First-principles data

With DFT (r2SCAN), we obtain for NaHf$_{4}$P$_{5}$ [I4/m] a unit-cell volume (Z = 2) of 368.4 Å³ and a volume per atom of 18.42 Å³. With hybrid DFT (HSE06), we obtain for MoCrAs$_{2}$P$_{2}$ [Cm] a unit-cell volume of 173.0 Å³ and a number of formula units Z of 2. With r²SCANh, we obtain for cubic rubidium calcium trifluoride a unit-cell volume of 87.75 Å³ and a number of formula units Z of 1. Calculations on Li$_{3}$Ca$_{4}$RhN$_{4}$ [Cmmm] with DFT (r2SCAN) yield a unit-cell volume of 377.3 Å³, a number of atoms in the cell of 24 and a volume per atom of 15.72 Å³. Calculations on ordered In$_{0.5}$Ga$_{0.5}$P$_{0.5}$As$_{0.5}$ [Pm] with MACE-MPA-0 (machine-learned potential) yield a unit-cell volume of 201.3 Å³ and a number of atoms in the cell of 8. Calculations on Cs$_{2}$CaTe$_{2}$ [Ibam] with DFT-PBEsol yield a unit-cell volume of 963.8 Å³ and a number of formula units Z of 4. With SevenNet-l3i5 (machine-learned potential), we obtain for cubic rubidium triiodoplumbate a unit-cell volume of 257.1 Å³, a number of formula units Z of 1 and a volume per atom of 51.41 Å³. With r²SCAN+U+rVV10, we obtain for CdI2-type VCl2 [P-3m1] a unit-cell volume of 64.56 Å³, a number of formula units Z of 1 and a volume per atom of 21.52 Å³. With DFT (r2SCAN), we obtain for KBrF$_{4}$ (potassium tetrafluoridobromate(III)) [I4/mcm] a unit-cell volume (24 atoms) of 421.0 Å³. Calculations on NbPt3 [Pmmn] with r²SCAN+SOC yield a unit-cell volume (Z = 2) of 124.9 Å³ and a volume per atom of 15.61 Å³. Calculations on Ba$_{2}$HgGe [Fm$\bar{3}$m] with r²SCAN+rVV10 yield a unit-cell volume (Z = 4) of 535.7 Å³. With r²SCAN+rVV10, we obtain for Nb$_{2}$MoTe$_{4}$ [P4/m] a unit-cell volume of 1350 Å³ and a number of formula units Z of 6. Calculations on CoPTe [P2$_{1}$/c] with DFT-PBEsol yield a unit-cell volume (12 atoms) of 198.6 Å³ and a volume per atom of 16.55 Å³. With MACE-MPA-0 (machine-learned potential), we obtain for LaSm$_{5}$IrSe$_{2}$ [Amm2] a unit-cell volume (Z = 2) of 479.2 Å³. Calculations on Cs$_{2}$Fe$_{2}$IBr$_{5}$ [Cm] with DFT (r2SCAN) yield a unit-cell volume of 744.9 Å³ and a number of formula units Z of 2. With r²SCAN+rVV10, we obtain for Sn$_{2}$SiC [R3m] a unit-cell volume (hexagonal axes) of 238.5 Å³, a number of formula units Z of 3 and a volume per atom of 19.87 Å³. Calculations on Y2ZnSe4 [P63mc] with DFT (r2SCAN) yield a unit-cell volume of 759.1 Å³ and a number of atoms in the cell of 28. With PET-OMAD-S+D3(BJ) (machine-learned potential), we obtain for InAl$_{2}$Sb$_{3}$ [P3m1] a unit-cell volume (6 atoms) of 178.8 Å³. With HSE06+D3, we obtain for Pr2CF2 [P-3m1] a unit-cell volume of 84.40 Å³, a number of atoms in the cell of 5 and a volume per atom of 16.88 Å³. Calculations on C19H16N2O2 [P-1] with r²SCAN+rVV10 yield a unit-cell volume (Z = 2) of 725.4 Å³. With DFT (r2SCAN), we obtain for CeIn$_{2}$WO$_{8}$ [Cmmm] a unit-cell volume (24 atoms) of 314.6 Å³. With MACE-MPA-0+D3(BJ) (machine-learned potential), we obtain for HfPtS$_{4}$ [P2/m] a unit-cell volume of 119.6 Å³ and a number of atoms in the cell of 6. With DFT-PBEsol, we obtain for HfW7N8 [Cmmm] a unit-cell volume of 330.3 Å³, a number of formula units Z of 2 and a volume per atom of 10.32 Å³. Calculations on YThP$_{4}$ [Pmn2$_{1}$] with DFT (r2SCAN) yield a unit-cell volume (Z = 2) of 247.3 Å³ and a volume per atom of 20.61 Å³. With MS1, we obtain for Ti$_{4}$MgSiC$_{2}$ [P$\bar{6}$m2] a unit-cell volume (Z = 1) of 113.6 Å³ and a volume per atom of 14.20 Å³. Calculations on cupric molybdate-III [P$\bar{1}$] with r²SCAN+U yield a unit-cell volume (12 atoms) of 133.9 Å³. Calculations on K$_{2}$La$_{2}$SiC$_{3}$O$_{12}$ [Pm] with PET-OMat-S (machine-learned potential) yield a unit-cell volume of 294.2 Å³ and a number of formula units Z of 1. Calculations on Ba$_{4}$ZnO [Cmcm] with DFT (r2SCAN) yield a unit-cell volume of 1082 Å³ and a number of formula units Z of 4. Calculations on HfSiC$_{2}$ [R3m] with DFT-PBEsol yield a unit-cell volume (hexagonal axes, Z = 3) of 155.6 Å³. With DFT-PBE, we obtain for TaNb$_{3}$P$_{4}$ [C2] a unit-cell volume of 255.3 Å³, a number of formula units Z of 2 and a volume per atom of 15.96 Å³. Calculations on BaMgSbF [P4/nmm] with DFT (r2SCAN) yield a unit-cell volume (8 atoms) of 208.7 Å³ and a volume per atom of 26.09 Å³. Calculations on CoCdB$_{2}$ [Amm2] with DFT (LDA) yield a unit-cell volume of 84.39 Å³, a number of formula units Z of 2 and a volume per atom of 10.55 Å³.